DFT results

crystal  space group  system  method  remark  workfunction [eV]
Mg₃HfIr₄  P4/mmm  (111) slab  r²SCAN  -  4.11
Sc7Ti4N12  P-1  (21-3) surface  r²SCAN  -  2.93
rocksalt yttrium monoselenide  Fm3̄m  (001) slab, film thickness 8.5 Å  LDA  doubtful  2.96
Ti₆Ge₅  Ibam  (010) slab, Ti-terminated, with Ge beneath  r²SCAN  -  3.92
PtNi₂Si₄  R3̄m  (112̄0) slab, film thickness 7.3 Å  r²SCAN  -  4.97
V₉InSn₂  P3̄c1  (101̄4) slab  PBEsol  -  4.25
TiSb2  I4/mcm  (110) surface, ending in Sb over 2 Ti  r²SCAN  -  4.61
Co2ZrIn  Fm-3m  (110) surface  r²SCAN  -  4.27
Eu3GaO  P4/mbm  (100) surface  r²SCAN  -  2.27
Ti₃Co₄Zn  R3̄m  (112̄3) slab  r²SCAN  -  4.04
RhGa6  Ccce  (111) surface  PBEsol  -  4.32
LuMn2Al4  I4/mmm  (101) surface  r²SCAN  -  3.52
Cu₄Zn₄Al  I4/mmm  (110) slab, film thickness 11.0 Å  LDA  -  4.72
Zr₈Re  R3̄  (101̄1) slab  r²SCAN  -  3.40
Ca₃Au₄  R3̄  (112̄0) slab  r²SCAN+rVV10  -  3.45
Sc₃AgAl₃Si₂  P6̄2m  (112̄1) slab, AgAl-terminated, with Sc beneath  r²SCAN  -  4.33
Zr₂Ni₂Sn  P4/mbm  (100) slab, Zr-terminated, with Ni beneath  r²SCAN  -  3.68
UNiSi₂  Cmcm  (001) slab  r²SCAN  -  3.99
Sc₂RhB₆  Pbam  (041) slab, B-terminated, with RhB₂ beneath  r²SCAN  -  4.24
ZrNiB₂  Cmcm  (111) slab, non-spin-polarized  r²SCAN  -  3.97
AuGa  -  (101̄0)-oriented film, thickness ~10 Å, Pb replacing the outermost Ga atoms  HSEsol+SOC  doubtful  4.04
1T-tantalum(IV) telluride  P3̄m1  freestanding sheet, 2-layer  LDA  -  4.68
Mo₄ReS₈Se₂  Cm  freestanding sheet, 1-layer slab  r²SCAN+D3(BJ)  -  4.12
Sr3NiCu3  C2/m  (100) surface, no spin  r²SCAN  -  2.58